Simulation summary

Cs₃Ag₂UBr₉ (space group P3̄m1, no. 164)
functional: r²SCAN+U
formation enthalpy: -1.52 eV atom⁻¹

HfNbAu (space group P4/nmm, no. 129)
functional: DFT (r2SCAN)
wavelength of the reflectance dip: 600 nm
dip reflectivity R_dip: 48 %

Bi₃AsTe₆ (space group R3m, no. 160)
functional: r²SCAN+rVV10 and r²SCAN
directionally averaged high-frequency permittivity: 29.51

SrAg₂MnV₂O₈(001) (space group C2/c, no. 15), outermost layer a half layer of SrO₂, subsurface V
functional: r²SCAN+U
theoretical surface bandgap E_g: 1.80 eV

P42/m PdS(110) on C2/c Y2SiO5(20-1)
functional: r²SCAN+rVV10 with HSE06 band edges
valence band discontinuity ΔE_v (positive if higher in PdS): 0.79 eV
conduction band discontinuity ΔE_c (positive if higher in PdS): -4.89 eV

Ta₂Au (space group Fmmm, no. 69)
functional: DFT (r2SCAN)
average atomic basin volume of tantalum from Bader analysis: 16.4 Å³
average atomic basin volume of gold from Bader analysis: 19.9 Å³

KAuSe (space group Cmcm, no. 63), Hg_Au, 1-in-8 replacement
functional: hybrid DFT (HSE06)
theoretical gap between the highest occupied and lowest unoccupied levels: 0.771 eV
net spin magnetization integrated over the cell: 1 μB
largest local magnetic moment (spin contribution): 0.204 μB

rhombohedral BaBiO3 (space group R-3), Y substituting for Bi (site 1 of 2), 1 in 6
functional: HSE12s
theoretical largest energy gap near the Fermi level: 1.425 eV
theoretical gap between the highest occupied and lowest unoccupied levels: 1.425 eV

Cd₄OSe₃ (space group P4̄3m, no. 215)
functional: hybrid DFT (HSE06)
mean atomic volume: 25.2 A^3/atom

TlCoCrF6 (space group Cm)
functional: r²SCAN+U
shortest Cr–F distance: 1.89 Å
shortest Co–F distance: 2.01 Å
shortest Tl–F distance: 2.74 Å

NbRu₂Cu (space group Fm3̄m, no. 225)
functional: DFT (r2SCAN)
DOS near E_F (about ±0.2 eV): 1.147 states/eV per atom
avg. Fermi velocity v_F: 3.251 10⁵ m/s
orientationally averaged unscreened plasma frequency: 5.474 eV
direction-averaged resistivity scaling figure of merit (ρ_0λ): 6.953 10⁻¹⁶ Ω m²

Fe₅Rh (space group P4/mmm, no. 123)
functional: DFT (r2SCAN)
per-atom electron population of the occupied Fe(3d) states: 6.7
mean energy of the filled iron 3d states measured from the Fermi level: -2.59 eV
per-atom electron population of the occupied Rh(4d) states: 8.4
mean energy of the filled rhodium 4d states measured from the Fermi level: -2.97 eV

La₂MnPt₆B (space group R3̄m, no. 166)
functional: DFT (r2SCAN)
net magnetization: 0.00 Bohr magnetons per atom

LiRhS2 (space group P-3m1)
functional: DFT (r2SCAN)
√⟨u²⟩ per Cartesian component for Li at 298 K: 0.152 Å
√⟨u²⟩ per Cartesian component for Rh at 298 K: 0.069 Å
√⟨u²⟩ per Cartesian component for S at 298 K: 0.080 Å

SrPtGe2Si (space group I4mm)
functional: DFT (r2SCAN)
B_0: 95 GPa

Hf₄Mo (space group I4/m, no. 87)
functional: hybrid DFT (HSE06)
DOS near E_F (about ±0.2 eV): 0.838 states/eV per atom

NaScS₂ (space group R3̄m, no. 166)
functional: mBEEF
formation enthalpy: -1.98 eV atom⁻¹

In₃GaBi₄ (space group P4̄3m, no. 215)
functional: r²SCAN+rVV10
C11: 32.0 GPa
C12: 19.0 GPa
C44: 9.0 GPa

Zn₂PS₄ (space group I4̄2m, no. 121)
functional: mBEEF
remark: doubtful: it includes the strain energy of another functional's geometry
formation enthalpy: -0.34 eV atom⁻¹

KWSbO6 (space group Ima2)
functional: DFT (r2SCAN)
effective hole mass parallel to a: 2.7 m0
m_h* along b: 2.7 m0
m*_h,∥c: 5.4 m0

Cs₃Tl₂Te₄ (space group C2/c, no. 15)
functional: r²SCAN+rVV10
EFG tensor eigenvalue V_zz for Tl: -7.95 ×10²¹ V/m²
quadrupole asymmetry parameter for thallium: 0.81

C₉H₈MnO₈ (space group P1̄, no. 2)
functional: r²SCAN+rVV10
C11: 47.0 GPa
C12: 25.4 GPa
C13: 14.7 GPa
C22: 61.4 GPa
C23: 33.9 GPa
C33: 98.2 GPa

Fe₂Ir (space group C2/m, no. 12)
functional: DFT (r2SCAN)
magnetic moment at the Ir site: 0.79 μB

ZrSiSe (space group P4/nmm, no. 129)
functional: HSE06 + spin-orbit coupling
thermopower of the undoped material at 900 K assuming DOS-proportional scattering: 21 μV K⁻¹